Computed values

- orthorhombic VTiC in Cmmm, No. 65: r2SCAN volume of the conventional unit cell (12 atoms) 144.1 Å³, volume per atom 12.01 Å³
- hexagonal SnSc4O2Se in P-6m2, No. 187: LDA unit cell volume 121.1 Å³, number of formula units Z 1
- Mn2CoSn3 in Cmmm: PET-OMat-S (machine-learned potential) unit cell volume (12 atoms) 221.9 Å³
- vacancy-ordered double perovskite cesium hexaiodostannate: rSCAN unit-cell volume 1660 Å³, number of atoms in the cell 36
- rhombohedral UCu3O6 in R-3, No. 148: r²SCAN+U unit cell volume (hexagonal axes, Z = 3) 360.0 Å³
- BaAgAsO4 in Cmcm: r²SCAN+D3(BJ)-ATM unit-cell volume 466.9 Å³, number of atoms in the cell 28
- rhombohedral TiSrO2 in R3m, No. 160: MACE-MPA-0 (machine-learned potential) unit cell volume (hexagonal axes) 201.0 Å³, number of formula units Z 3
- orthorhombic SnNiCe in Pnma, No. 62: PBEsol volume of the unit cell (Z = 4) 244.1 Å³
- Y2Ni2O5 in P42/m: r²SCAN+rVV10 unit cell volume (Z = 2) 202.8 Å³
- tetragonal Ga4Fe8Th in I4/mmm, No. 139: r2SCAN volume of the conventional unit cell 371.0 Å³, number of formula units Z 2
- 2H delafossite CuYO2: PBEsol unit-cell volume (Z = 2) 120.2 Å³, volume per atom 15.03 Å³
- monoclinic Ti6HfN7 in C2/m, No. 12: PBE volume of the conventional unit cell (Z = 2) 278.3 Å³
- monoclinic PrTlP2S7 in P21/c, No. 14: r²SCAN+rVV10 unit-cell volume 1074 Å³, number of formula units Z 4
- cubic Pb4Au3CoY4 in P-43m, No. 215: PBEsol unit cell volume (12 atoms) 296.4 Å³
- orthorhombic AlInCdO4 in Imma, No. 74: PBE volume of the unit cell 350.1 Å³, number of atoms in the cell 28
- rhombohedral Sc4GaN5 in R-3m, No. 166: PET-OMat-S (machine-learned potential) volume of the conventional unit cell (hexagonal axes) 335.5 Å³, number of formula units Z 3
- MnP-type palladium monogermanide: PBE cell volume 132.8 Å³, number of atoms in the cell 8
- tetragonal ZnMgP2 in P4/mmm, No. 123: r2SCAN volume of the conventional unit cell 69.20 Å³, number of atoms in the cell 4
- ilmenite-type sodium niobium oxide in R-3, No. 148: PBE unit cell volume (hexagonal axes, Z = 6) 398.0 Å³
- hexagonal GaIrSc in P-6m2, No. 187: PET-MAD-S 1.6 (machine-learned potential) cell volume 50.01 Å³, number of formula units Z 1, volume per atom 16.67 Å³
- trigonal LaLi3CSe in P3m1, No. 156: PBE unit cell volume (6 atoms) 96.49 Å³, volume per atom 16.08 Å³
- trigonal Sn3Cu7Ag2 in P3m1, No. 156: PBEsol unit-cell volume (12 atoms) 179.4 Å³, volume per atom 14.95 Å³
- L12 lanthanum tristannide: r2SCAN conventional cell volume (Z = 1) 110.8 Å³, volume per atom 27.69 Å³
- rhombohedral CoMn3V4 in R-3m, No. 166: r2SCAN conventional cell volume (hexagonal axes) 291.6 Å³, number of atoms in the cell 24, volume per atom 12.15 Å³